First-principles data

Calculations on MnCoAs in Pmm2 with DFT (PBEsol) yield a cell volume (6 atoms) of 74.16 Å³.
With DFT (PBEsol), we obtain for SrCa₂Cd in P4mm a volume of the unit cell (Z = 1) of 145.1 Å³ and a volume per atom of 36.27 Å³.
With MS2, we obtain for zinc-blende GaP a cell volume of 165.7 Å³ and a number of formula units Z of 4.
With DFT-LDA, we obtain for MgZnO2 in P-6m2 a unit cell volume (4 atoms) of 43.42 Å³ and a volume per atom of 10.86 Å³.
Calculations on Ti2HfMo2 in R-3m with r2SCAN meta-GGA yield a unit-cell volume (hexagonal axes, 15 atoms) of 258.6 Å³.
With r2SCAN0, we obtain for AlV₄S₈ in F-43m a conventional cell volume (Z = 4) of 974.5 Å³.
With rev-vdW-DF2, we obtain for ReB₂ in R-3m a cell volume V (hexagonal axes) of 160.3 Å³, a number of formula units Z of 6 and a volume per atom of 8.907 Å³.
Calculations on zinc-blende ZnSe in F-43m with PET-OMat-S (machine-learned potential) yield a unit cell volume (Z = 4) of 189.1 Å³.
With DFT (PBEsol), we obtain for SnSi₃ in P-3m1 a cell volume of 186.1 Å³ and a number of formula units Z of 2.
With DFT (PBE), we obtain for chalcopyrite CuGaS₂ a unit cell volume of 311.2 Å³ and a number of atoms in the cell of 16.
With r2SCAN meta-GGA, we obtain for TaNiP in Pnma a cell volume (12 atoms) of 152.9 Å³.
Calculations on TiMo3Co8 in P-4m2 with EAM (force field) yield a cell volume V of 156.7 Å³ and a number of formula units Z of 1.
Calculations on Hf₃Zr₃GaBi₂ in P-62m with SCAN yield a volume of the conventional unit cell (9 atoms) of 197.1 Å³.
Calculations on ScIrO₄ in P2₁/c with r2SCAN meta-GGA yield a volume of the conventional unit cell of 268.1 Å³ and a number of atoms in the cell of 24.
Calculations on TlPb₂BrF₄ in P4/mmm with r2SCAN meta-GGA yield a unit cell volume (8 atoms) of 172.3 Å³.
With PET-MAD-S 1.6 (machine-learned potential), we obtain for Sc2HfN2 in R-3m a volume of the unit cell (hexagonal axes, Z = 3) of 210.5 Å³.
With DFT (PBEsol), we obtain for SrCa₃N₂Br₂ in Pm a volume of the conventional unit cell of 167.3 Å³, a number of formula units Z of 1 and a volume per atom of 20.91 Å³.
Calculations on Cu₄CdZnGe₂O₈ in P2 with r2SCAN meta-GGA yield a unit-cell volume (16 atoms) of 187.2 Å³.
Calculations on demicheleite-(I) (BiSI) in Pnma with vdW-DF3-opt2 yield a volume of the conventional unit cell (Z = 4) of 365.0 Å³ and a volume per atom of 30.42 Å³.
With MACE-MPA-0 (machine-learned potential), we obtain for PdH in Fm-3m a unit cell volume (8 atoms) of 71.73 Å³.
Calculations on AgAlMo₂O₈ in P2/c with r2SCAN meta-GGA yield a cell volume V of 272.7 Å³ and a number of atoms in the cell of 24.
With DFT (PBEsol), we obtain for PrPtPdIn in P63mc a unit cell volume of 163.4 Å³ and a number of atoms in the cell of 8.
Calculations on InP in P4₂/mnm with DFT (PBEsol) yield a unit cell volume (8 atoms) of 214.4 Å³.
Calculations on YAuAl in F-43m with DFT (PBEsol) yield a cell volume V of 278.0 Å³ and a number of formula units Z of 4.